According to r2SCAN+rVV10, AgScTe2 (P-421m) has a rms displacement along one axis at 0 K (Ag) of 0.050 Å, a rms displacement along one axis at 0 K (Sc) of 0.052 Å and a rms displacement along one axis at 0 K (Te) of 0.040 Å.
At the r2SCAN+rVV10 level, BaYAgTe3 (Cmcm) shows a rms displacement along one axis at 0 K (Ag) of 0.049 Å, a rms displacement along one axis at 0 K (Ba) of 0.044 Å, a rms displacement along one axis at 0 K (Y) of 0.043 Å and a rms displacement along one axis at 0 K (Te) of 0.040 Å.
At the r²SCAN level, K2TiF6 (P-3m1) shows a rms displacement along one axis at 0 K (K) of 0.064 Å, a rms displacement along one axis at 0 K (Ti) of 0.045 Å and a rms displacement along one axis at 0 K (F) of 0.072 Å.
At the r²SCAN level, ordered Cd0.125Zn0.875Se (F-43m) shows a rms displacement along one axis at 0 K (Cd) of 0.045 Å, a rms displacement along one axis at 0 K (Zn) of 0.049 Å and a rms displacement along one axis at 0 K (Se) of 0.042 Å.
According to r²SCAN, α-CuInSe2 has a rms displacement along one axis at 0 K (Cu) of 0.055 Å, a rms displacement along one axis at 0 K (In) of 0.042 Å and a rms displacement along one axis at 0 K (Se) of 0.043 Å.
According to r²SCAN, AgHg3SbO6 (R-3c) has a rms displacement along one axis at 0 K (Ag) of 0.067 Å, a rms displacement along one axis at 0 K (Hg) of 0.037 Å, a rms displacement along one axis at 0 K (Sb) of 0.032 Å and a rms displacement along one axis at 0 K (O) of 0.061 Å.
At the r2SCAN+rVV10 level, monoclinic SiAs (C2/m) shows a rms displacement along one axis at 0 K (Si) of 0.049 Å and a rms displacement along one axis at 0 K (As) of 0.043 Å.
At the r2SCAN+U level, NiSnO3 (R-3) shows a rms displacement along one axis at 0 K (Ni) of 0.039 Å, a rms displacement along one axis at 0 K (Sn) of 0.030 Å and a rms displacement along one axis at 0 K (O) of 0.052 Å.